Computed values

Compound	Space group	Functional	Result
triclinic PuSe2IBr	P-1	r2SCAN+rVV10 shifted to the HSE06 gap	refractive index at 589 nm (at 28° from a) 2.10; refractive index at 589 nm (at 62° from b) 2.33; refractive index at 589 nm (at 48° from c) 2.69
monoclinic Rb3Y2PuSe6	C2/m	r2SCAN+rVV10 shifted to the HSE06 gap	refractive index at 589 nm (nearly perpendicular to the ab plane) 2.12; refractive index at 589 nm (at 4° from a) 2.26; refractive index at 589 nm (along b) 2.26
CaCO3-IIIb	P-1	r2SCAN shifted to the HSE06 gap	refractive index at 589 nm (at 58° from a) 1.54; refractive index at 589 nm (at 38° from c) 1.70; refractive index at 589 nm (at 32° from a) 1.73
tetragonal Sr8Bi4H2O	I4/mmm	r2SCAN+rVV10 shifted to the HSE06 gap	refractive index at 589 nm (across c) 3.53; refractive index at 589 nm (along c) 3.50
rhombohedral Na3LaS3	R-3	r2SCAN+rVV10 shifted to the HSE06 gap	refractive index at 589 nm (across c) 2.13; refractive index at 589 nm (along c) 2.10
Cu2MgTiSe4	I-42m	r2SCAN shifted to the HSE06 gap	refractive index at 589 nm (across c) 3.45; refractive index at 589 nm (along c) 4.08
orthorhombic RbCuCdS2	Cmme	r2SCAN+rVV10 shifted to the HSE06 gap	refractive index at 589 nm (along a) 2.27; refractive index at 589 nm (along b) 2.24; refractive index at 589 nm (along c) 2.26
C28H22N2O18Sm2	P-1	r2SCAN+rVV10 shifted to the HSE06 gap	refractive index at 589 nm (at 18° from b) 1.67; refractive index at 589 nm (at 42° from a) 1.83; refractive index at 589 nm (at 50° from c) 2.07
SnAs2Se4	R-3m	r2SCAN+rVV10 shifted to the HSE06 gap	refractive index at 589 nm (across c) 5.12; refractive index at 589 nm (along c) 6.97
monoclinic K2InNpCl6	C2/m	r2SCAN+rVV10 shifted to the HSE06 gap	refractive index at 589 nm (along b) 1.72; refractive index at 589 nm (nearly perpendicular to the ab plane) 1.73; refractive index at 589 nm (at 10° from a) 1.74
Na2TeBr6	R-3	r2SCAN shifted to the HSE06 gap with spin–orbit coupling	refractive index at 589 nm (across c) 2.44; refractive index at 589 nm (along c) 2.45
monoclinic CuC10N3H9Cl2	C2	r2SCAN+rVV10 shifted to the HSE06 gap	refractive index at 589 nm (at 38° from a) 1.65; refractive index at 589 nm (along b) 1.98; refractive index at 589 nm (at 43° from c) 2.13
trigonal TlMgInCl6	P-31c	r2SCAN+rVV10 shifted to the HSE06 gap	refractive index at 589 nm (across c) 1.83; refractive index at 589 nm (along c) 1.84
trigonal Ba3MgRu2O9	P-3m1	r2SCAN shifted to the HSE06 gap	refractive index at 589 nm (across c) 2.72; refractive index at 589 nm (along c) 2.78
C20H28N2O4	P-1	r2SCAN+rVV10 shifted to the HSE06 gap	refractive index at 589 nm (at 45° from a) 1.62; refractive index at 589 nm (at 51° from a) 1.73; refractive index at 589 nm (at 35° from b) 2.18
In5S5Cl	P21/m	r2SCAN shifted to the HSE06 gap	refractive index at 589 nm (along b) 2.81; refractive index at 589 nm (nearly perpendicular to the ab plane) 2.85; refractive index at 589 nm (at 4° from a) 3.06
orthorhombic BaLaCrTiO6	Pmma	r2SCAN+U shifted to the HSE06 gap	refractive index at 589 nm (along a) 2.36; refractive index at 589 nm (along b) 2.34; refractive index at 589 nm (along c) 2.38
FrLaS2	P63/mmc	r2SCAN+rVV10 shifted to the HSE06 gap	refractive index at 589 nm (across c) 2.29; refractive index at 589 nm (along c) 2.22
Te2Se	Pnnm	r2SCAN shifted to the HSE06 gap with spin–orbit coupling	refractive index at 589 nm (along a) 5.03; refractive index at 589 nm (along b) 4.01; refractive index at 589 nm (along c) 3.60
monoclinic IrAsS4	C2/m	r2SCAN+rVV10 shifted to the HSE06 gap	refractive index at 589 nm (nearly perpendicular to the bc plane) 3.36; refractive index at 589 nm (along b) 4.49; refractive index at 589 nm (at 7° from c) 4.88
triclinic C28H24CoN4O10	P-1	r2SCAN+rVV10 shifted to the HSE06 gap	refractive index at 589 nm (at 30° from a) 1.59; refractive index at 589 nm (at 26° from b) 1.82; refractive index at 589 nm (at 31° from c) 2.42
BaScTe3	C2/m	r2SCAN+rVV10 shifted to the HSE06 gap	refractive index at 589 nm (at 36° from c) 3.19; refractive index at 589 nm (along b) 3.57; refractive index at 589 nm (at 52° from a) 4.42
rhombohedral Y4AgBiS8	R3m	r2SCAN shifted to the HSE06 gap with spin–orbit coupling	refractive index at 589 nm (across c) 2.72; refractive index at 589 nm (along c) 2.75
triclinic C13H13ClN4O6	P-1	r2SCAN+rVV10 shifted to the HSE06 gap	refractive index at 589 nm (at 33° from c) 1.65; refractive index at 589 nm (at 35° from b) 1.80; refractive index at 589 nm (at 26° from a) 1.92